At the r2SCAN level, Y2Ir5Ga4 in Fmmm shows an interband part of Im ε(ω) at a photon energy of 3 eV of 10 and an interband part of Im ε(ω) at a photon energy of 5 eV of 7.4.
At the rVV10 level, Hf3Se2 in I4/mmm (ε_[110] = +1%, uniaxial) shows an atomic volume of 22 Å³ per atom.
At the PBEsol level, aluminum substituting for germanium (site 7 of 7) in ordered Sn0.125Ge0.875 in Imm2 (1-in-28 replacement) shows a DOS within ~0.4 eV of EF of 0.127 states/eV per atom.
According to r2SCAN+rVV10, Sr4AsBr5 in C2/m has a closest Sr–Br contact distance of 3.04 Å and a closest Sr–As contact distance of 3.06 Å.
At the PBEsol level, ordered W2.5Mo0.5Al in P-4m2 shows an atomic volume of 15 Å³ per atom.
According to HSE06, Cs2MoF7 in C2/c has a calculated band gap Eg of 2.3 eV.
According to r2SCAN+U, Ag2FeScO4 in P-3m1 (absolute temperature 300 K) has a cubic-to-harmonic force ratio in percent at classical thermal displacements of 17, a four-phonon percentage of the total scattering rate of heat-carrying phonons of 16 and a percentage of lattice thermal conductivity from wave-like tunnelling of 1.
According to HSE06, Co on Zn's site in wurtzite ZnO in P63mc has an E(+/0) - E_VBM of 0.99 eV and an E_CBM - E(+/0) of 1.54 eV.
At the r2SCAN level, LiCoGe in P4/nmm shows a calculated band gap Eg of 0.0 eV.
At the r2SCAN+rVV10 level, Sr3Pb2SnSe6 in C2/m shows an average Bader volume per Sr atom of 19.4 Å3, an average Bader volume per Pb atom of 25.9 Å3, an average Bader volume per Sn atom of 24.7 Å3 and an average Bader volume per Se atom of 36.7 Å3.
According to HSEsol, LiCdInSe3 in Cm has a calculated smallest direct gap of 1.894 eV and a hole effective mass mh* harmonically averaged over directions of 0.444 m_e.
According to r2SCAN+U, CoGeF6 in R-3 has an elastic modulus c11 of 69.8 GPa, an elastic modulus c12 of -7.4 GPa, an elastic modulus c13 of 32.7 GPa, an elastic modulus c33 of 103 GPa, an elastic modulus c44 of 55.0 GPa and an elastic modulus c14 of -24.5 GPa.